| compound | space group | theory | result |
|---|---|---|---|
| InLiSe2 | R-3m | DFT-r2SCAN | mean Bader effective charge QB of Li 0.91 e; mean Bader effective charge QB of In 1.28 e; mean Bader effective charge QB of Se -1.09 e |
| TiRuB | Pbam | DFT-r2SCAN | mean Bader effective charge QB of Ti 1.54 e; mean Bader effective charge QB of Ru -0.76 e; mean Bader effective charge QB of B -0.78 e |
| GeLiNi3 | Cmcm | DFT-r2SCAN | mean Bader effective charge QB of Li 0.83 e; mean Bader effective charge QB of Ni -0.23 e; mean Bader effective charge QB of Ge -0.15 e |
| Ag2LaPd5 | I4/mmm | DFT-r2SCAN | mean Bader effective charge QB of La 1.47 e; mean Bader effective charge QB of Pd -0.34 e; mean Bader effective charge QB of Ag 0.10 e |
| BaGe2Rh2 | Fddd | DFT-r2SCAN | mean Bader effective charge QB of Ba 1.33 e; mean Bader effective charge QB of Rh -0.69 e; mean Bader effective charge QB of Ge 0.02 e |
| C18H13BrN2O | P-1 | r2SCAN+rVV10 | mean Bader effective charge QB of C 0.13 e; mean Bader effective charge QB of H 0.12 e; mean Bader effective charge QB of O -1.16 e; mean Bader effective charge QB of N -1.32 e; mean Bader effective charge QB of Br -0.10 e |
| BaCs4Se9Sn3 | R3 | r2SCAN+rVV10 | mean Bader effective charge QB of Cs 0.80 e; mean Bader effective charge QB of Ba 1.47 e; mean Bader effective charge QB of Sn 1.25 e; mean Bader effective charge QB of Se -0.94 e |
| LaY2Mg9 | R-3m | DFT-r2SCAN | mean Bader effective charge QB of La 1.11 e; mean Bader effective charge QB of Y 1.18 e |
| GeLaPt3 | P4mm | DFT-r2SCAN | mean Bader effective charge QB of La 1.71 e; mean Bader effective charge QB of Pt -0.73 e; mean Bader effective charge QB of Ge 0.48 e |
| Cl6Na2Ta | P21/c | r2SCAN+rVV10 | mean Bader effective charge QB of Na 0.89 e; mean Bader effective charge QB of Ta 2.30 e; mean Bader effective charge QB of Cl -0.68 e |
| FeInCrF6 | C2 | r2SCAN+U | mean Bader effective charge QB of Fe 1.60 e; mean Bader effective charge QB of In 1.00 e; mean Bader effective charge QB of Cr 2.04 e; mean Bader effective charge QB of F -0.77 e |
| Ba2CaSe4Y | P2/m | r2SCAN+rVV10 | mean Bader effective charge QB of Ba 1.31 e; mean Bader effective charge QB of Ca 1.48 e; mean Bader effective charge QB of Y 1.88 e; mean Bader effective charge QB of Se -1.49 e |
| CaAgSb | P63mc | r2SCAN+rVV10 | mean Bader effective charge QB of Ca 1.41 e; mean Bader effective charge QB of Ag -0.40 e; mean Bader effective charge QB of Sb -1.01 e |
| CeRa3Se7 | Imm2 | r2SCAN+rVV10 | mean Bader effective charge QB of Ra 1.48 e; mean Bader effective charge QB of Ce 1.86 e; mean Bader effective charge QB of Se -0.90 e |
| AgAs2InRb2 | Ibam | r2SCAN+rVV10 | mean Bader effective charge QB of Rb 0.73 e; mean Bader effective charge QB of Ag 0.06 e; mean Bader effective charge QB of In 0.70 e; mean Bader effective charge QB of As -1.10 e |
| CrV2Te6 | C2/m | r2SCAN+rVV10 | mean Bader effective charge QB of Cr 0.93 e; mean Bader effective charge QB of V 1.14 e; mean Bader effective charge QB of Te -0.53 e |
| GaK | Pnma | DFT-r2SCAN | mean Bader effective charge QB of K 0.72 e; mean Bader effective charge QB of Ga -0.72 e |
| BaLi2MgO8P2 | P-3 | DFT-r2SCAN | mean Bader effective charge QB of Li 0.90 e; mean Bader effective charge QB of Ba 1.63 e; mean Bader effective charge QB of Mg 1.79 e; mean Bader effective charge QB of P 3.86 e; mean Bader effective charge QB of O -1.62 e |
| CeO7Sr2Ti2 | I4/mmm | r2SCAN+U | mean Bader effective charge QB of Sr 1.59 e; mean Bader effective charge QB of Ce 2.13 e; mean Bader effective charge QB of Ti 2.22 e; mean Bader effective charge QB of O -1.39 e |
| Ca4In2O | I41/amd | DFT-r2SCAN | mean Bader effective charge QB of Ca 1.30 e; mean Bader effective charge QB of In -1.82 e; mean Bader effective charge QB of O -1.58 e |
| ordered Ga0.5Al1.5O3 | P-1 | DFT-r2SCAN | mean Bader effective charge QB of Ga 1.95 e; mean Bader effective charge QB of Al 2.58 e; mean Bader effective charge QB of O -1.62 e |
| Cu3Se3Y | R-3 | DFT-r2SCAN | mean Bader effective charge QB of Y 1.88 e; mean Bader effective charge QB of Cu 0.37 e; mean Bader effective charge QB of Se -1.00 e |
| Co16Ni13 | I-43m | DFT-r2SCAN | mean Bader effective charge QB of Co 0.08 e; mean Bader effective charge QB of Ni -0.10 e |
| Cl6GeInTl | P312 | r2SCAN+rVV10 | mean Bader effective charge QB of Tl 0.80 e; mean Bader effective charge QB of In 1.75 e; mean Bader effective charge QB of Ge 1.19 e; mean Bader effective charge QB of Cl -0.62 e |
| CoFe4V | P4/mmm | DFT-r2SCAN | mean Bader effective charge QB of V 0.83 e; mean Bader effective charge QB of Fe -0.14 e; mean Bader effective charge QB of Co -0.25 e |
| BaGaLa | P4/nmm | DFT-r2SCAN | mean Bader effective charge QB of Ba 1.02 e; mean Bader effective charge QB of La 0.96 e; mean Bader effective charge QB of Ga -1.99 e |
| Pd12Te3V | P4/mmm | DFT-r2SCAN | mean Bader effective charge QB of V 1.30 e; mean Bader effective charge QB of Pd -0.18 e; mean Bader effective charge QB of Te 0.27 e |
| Tl2PuTe3 | C2/m | r2SCAN+rVV10 | mean Bader effective charge QB of Tl 0.46 e; mean Bader effective charge QB of Pu 1.59 e; mean Bader effective charge QB of Te -0.84 e |
| Pd6Sn2Te | P-62m | DFT-r2SCAN | mean Bader effective charge QB of Pd -0.27 e; mean Bader effective charge QB of Sn 0.68 e; mean Bader effective charge QB of Te 0.25 e |
| CaAg2Ga | R-3m | DFT-r2SCAN | mean Bader effective charge QB of Ca 1.42 e; mean Bader effective charge QB of Ag -0.66 e; mean Bader effective charge QB of Ga -0.11 e |
| O8P2PbRu | C2/m | DFT-r2SCAN | mean Bader effective charge QB of Pb 1.60 e; mean Bader effective charge QB of Ru 2.02 e; mean Bader effective charge QB of P 3.86 e; mean Bader effective charge QB of O -1.42 e |
| O5VY2 | P212121 | r2SCAN+U | mean Bader effective charge QB of Y 2.25 e; mean Bader effective charge QB of V 2.20 e; mean Bader effective charge QB of O -1.34 e |